DFT results

r²SCAN run on KH4C2PO6 (P21) finished: single-crystal elastic constant C11 = 24.2 GPa, single-crystal elastic constant C12 = 11.1 GPa, single-crystal elastic constant C13 = 17.4 GPa, single-crystal elastic constant C22 = 49.3 GPa, single-crystal elastic constant C23 = 10.7 GPa, single-crystal elastic constant C33 = 46.5 GPa
GGA-PBEsol run on Al₅P₂AsSb₂ (I-4m2, #119) finished: Debye temperature derived from elastic moduli = 364.6 K
r²SCAN+SOC run on LaRu₂Cu₂C (P4/mmm, #123) finished: mean density of states in a window of roughly ±0.2 eV centred on EF = 0.771 states/eV per atom
r²SCAN run on CuBSeS (Cc) finished: single-crystal elastic constant C11 = 206 GPa, single-crystal elastic constant C12 = 42.3 GPa, single-crystal elastic constant C13 = 84.2 GPa, single-crystal elastic constant C22 = 202 GPa, single-crystal elastic constant C23 = 84.7 GPa, single-crystal elastic constant C33 = 157 GPa
r²SCAN run on Pd₂PtCu (Cmmm, #65) finished: color coordinate L* = 87, CIELAB red-green coordinate a* = 0.00, CIELAB b* = 4, chroma C* = 4
GGA-PBEsol run on Sn₂Ge₃C (Imm2, #44) finished: wavenumber of the lowest-lying optical phonon at the Brillouin zone centre (negative if imaginary) = 42.61 1/cm
r²SCAN run on Ir3InGa2 (P4/mmm) finished: λ at the reflectance dip = 430 nm, reflectance at the dip = 39 %
r²SCAN+U run on NH₅FeP₃O₁₀ (C2/c, #15) finished: formation energy relative to the convex hull = 0.0 meV atom⁻¹, ρ = 2.45 g/cc
r²SCAN run on VMnFe₂ (F-43m, #216) finished: ρ = 7.34 g/cc
r²SCAN+rVV10 run on C₈H₁₆HgN₆S₂ (C2/c, #15) finished: electron density-of-states effective mass = 2.6 m_0, effective density of states for electrons at T = 300 K = 1.1e+20 cm^-3, ΔE to next CB = 0.00 eV, hole effective mass = 11 m_0, mdh* = 7.8 m_0, NV (300 K) = 5.5e+20 cm^-3
B3PW91 run on SnY₄S₇ (P-3m1, #164), at 0.5 GPa finished: calculated direct gap Eg,dir = 2.551 eV
GGA-PBEsol run on SrZrO₃ (Imma, #74) finished: wavenumber of the lowest-lying optical phonon at the Brillouin zone centre (negative if imaginary) = 72.87 1/cm
r²SCAN run on La2Rh4Zn3 (Cmce) finished: magnetization M = 0.00 Bohr magnetons per atom
r²SCAN+rVV10 run on Sr₄Pt₃Bi₈ (P-4m2, #115) finished: bare conduction-electron plasma energy Ep = 4.76 eV, lowest principal unscreened plasma frequency = 1.20 eV, lowest-energy plasmon = 12.26 eV, plasmonic figure of merit −ε′/ε″ at 633 nm = 1.3, solar absorptance of an opaque sample = 35 %, visible transmittance T_vis at a film thickness of 10 nm = 54 %
HSEsol run on BN (F-43m) finished: TO(Γ) frequency = 1094 1/cm; vs expt.: zone-centre TO phonon 1065 cm⁻¹ (zincblende, polycrystal, polished compact, damped oscillator fit, infrared reflectivity)
r²SCAN run on VGeAs (P4/nmm, #129) finished: average interband ε₂ between 800 and 2500 nm = 18
r²SCAN + SOC run on ordered In₀.₅Ga₁.₅O₃ (P-1, #2), electrons in the conduction band finished: S at carrier concentration 1e+18 cm⁻³ and T = 300 K = -315 μV/K, S at carrier concentration 1e+19 cm⁻³ and T = 300 K = -137 μV/K, S at carrier concentration 1e+20 cm⁻³ and T = 300 K = -36 μV/K
r²SCAN run on Y₅Pd₂Te (I4/mcm, #140) finished: Drude plasma frequency = 2.05 eV, rms band velocity at the Fermi level = 2.34 ×10⁵ m/s, product of electrical resistivity ρ and carrier mean free path λ = 29.4 ×10⁻¹⁶ Ω m², lowest free-carrier plasma energy = 1.98 eV, highest plasma frequency ωp in any direction = 2.08 eV, ρλ along the most favorable axis = 27.9 ×10⁻¹⁶ Ω m²
r²SCAN + SOC run on orthorhombic SnWO₄ (remark: The undoped crystal's own electrons and holes change the coefficient by 10 μV/K or more up to 10¹⁸ per cm³ at 900 K, and the second set's often at heavier doping and lower temperature too. Those values hang on the gap, and on giving electrons and holes the same relaxation time. r2SCAN usually makes a gap too narrow. HSE06 gives these bands a gap of 2.05 eV) finished: thermoelectric power of the undoped crystal at 900 K = -248 μV/K
r²SCAN run on BaPd₂Ga₃ (Cmcm, #63) finished: shear modulus G = 33.5 GPa, modulus of elasticity = 88.9 GPa, transverse contraction ratio = 0.33, ρ = 7.71 g/cc, bulk modulus = 84.2 GPa, universal anisotropy index A^U = 0.33
SevenNet-l3i5 (machine-learned potential) run on DyIrInGa4 (P4/mmm) finished: wavenumber of the lowest-lying optical phonon at the Brillouin zone centre (negative if imaginary) = 52.44 1/cm
r²SCAN+rVV10 run on triclinic MoO₃·H₂O finished: formation energy relative to the convex hull = 23 meV atom⁻¹, atomization energy per atom = 4.79 eV per atom, ρ = 3.55 g/cc; vs expt.: density 3.4 g/cm³ (triclinic)
r²SCAN+U run on V6O13 (C2/m) finished: Drude plasma frequency = 1.30 eV, rms band velocity at the Fermi level = 2.86 ×10⁵ m/s, product of electrical resistivity ρ and carrier mean free path λ = 97.1 ×10⁻¹⁶ Ω m², lowest free-carrier plasma energy = 0.17 eV, highest plasma frequency ωp in any direction = 2.13 eV, ρλ along the most favorable axis = 38.4 ×10⁻¹⁶ Ω m²
r²SCAN run on Ba2ZnAl4Ge3 (P-4m2) finished: EFG tensor eigenvalue Vzz for Ba = -2.00 ×10²¹ V/m², ηQ(Ba) = 0.18, absolute value of eQV_zz/h at the barium nucleus = 11.4 MHz, highest ν_NQR(Ba) = 5.75 MHz, EFG tensor eigenvalue Vzz for Zn = -4.89 ×10²¹ V/m², ηQ(Zn) = 0.00